First-principles data

With r2SCAN, we obtain for beta-Cu<sub>5</sub>O<sub>2</sub>(SeO<sub>3</sub>)<sub>2</sub>Cl<sub>2</sub> a magnetic moment of 0.00 μB/atom. With rev-vdW-DF2, we obtain for Sn<sub>3</sub>TeS<sub>3</sub>Se<sub>2</sub> (No. 156) (lattice fixed to that of Pt<sub>3</sub>TeS<sub>3</sub>Se<sub>2</sub>) a density of states within about 0.2 eV of the Fermi level of 0.337 states/eV per atom. Calculations on SrCa12 (I4/mmm) with r2SCAN yield a shear modulus of 7.5 GPa, a Young's modulus of 19.5 GPa, a Poisson ratio of 0.30, a density of 1.57 g/cm³, a hydrostatic bulk modulus of 16.0 GPa and a universal anisotropy index of 0.19. With r2SCAN, we obtain for lanthanum oxyorthosilicate (No. 15) (300 K) a lattice thermal conductivity of 1.8 W/(m K), an isotopically pure lattice thermal conductivity of 1.8 W/(m K), a lattice thermal conductivity in 100 nm grains of 1.5 W/(m K), a lattice thermal diffusivity of 0.89 mm²/s, an isochoric heat capacity of 2.02 MJ/(m³ K) and a heat capacity weighted anharmonic linewidth percent of frequency of 2.7. Calculations on LaFBr<sub>2</sub> (No. 194) (uniaxial strain ∥ [11-20]: +0.75%) with PBEsol+D3(BJ) (remark: doubtful: it relaxed to a cell whose proportions differ from the given one's by over 8%) yield a volume of 24.4 Å³/atom. Calculations on Sn6AsSe3S2 (C2/m) with r2SCAN+rVV10 yield a states at Fermi level with spin-orbit coupling of 0.29 per eV per atom. With r2SCAN, we obtain for CuHg<sub>2</sub>AlS<sub>4</sub> (No. 121) an electronic permittivity by r2SCAN of 8.07. Calculations on NbV<sub>2</sub>Au<sub>2</sub> (No. 139) with r2SCAN yield a quadrupole coupling size (V) of 0.700 MHz and a highest NQR line (V) of 0.148 MHz. Calculations on AlGaAs<sub>2</sub>(112) [P-4m2] [zincblende (110)]/ZnSnAs<sub>2</sub>(110) [I-42d], coincidence cell 3 with r2SCAN+rVV10 yield a work of separation of 1.67 J/m², a shortest distance across of 2.45 Å and an interface dipole of 0.04 eV. With r2SCAN+U, we obtain for Ba2NiO4 (I4/mmm) a magnetic moment of 0.00 μB/atom. With r2SCAN+rVV10 shifted to the HSE06 gap, we obtain for tin(II) sulfide (No. 2) a calculated onset above band gap of 0.61 eV, an onset of direct absorption at 10 per μm of 2.03 eV, a direct absorption at 589 nm of 14 per μm and an efficiency of an ideal solar cell 0.5 μm thick by direct absorption of 15.9 %. Calculations on the (110) facet of Ga<sub>2</sub>Ge<sub>2</sub>O<sub>7</sub> (No. 12) (terminated by 2 O over Ga) with r2SCAN yield a surface energy of 0.89 J/m2. With evGW@r2SCAN, we obtain for Zn<sub>2</sub>Cd<sub>2</sub>SSe<sub>2</sub>Te (No. 8) a calculated band gap of 1.86 eV. Calculations on Ba2Zn4InSi3 (P-4m2) with r2SCAN yield an absorption of a small sphere in water (400 to 700 nm) of 11 μm²/μm³ and an absorption of a small sphere in water (700 to 1350 nm) of 6.7 μm²/μm³. Calculations on the (100) surface of Pd4Au3Sn (I4/mmm) (6.3 Å film) with r2SCAN yield a mean distance to the nearest neighbour of 2.738 Å, a distance between the film's outermost nuclei of 4.526 Å and a shortest distance between two atoms of 2.666 Å. Calculations on RbNa3Zn2Sn2 (Pm) with r2SCAN shifted to the HSE06 gap yield a calculated onset above band gap of 0.33 eV, an onset of direct absorption at 10 per μm of 1.43 eV, a direct absorption at 589 nm of 63 per μm and an efficiency of an ideal solar cell 0.5 μm thick by direct absorption of 1.4 %.